Computed values

Q: What does RPBE give for the (10-10) surface of Sc3Au2In3 (space group P-62m)?
A: The adsorption energy of O by RPBE is -2.51 eV, the adsorption energy of OH by RPBE is -2.11 eV and the adsorption energy of O less that of OH by RPBE is -0.40 eV.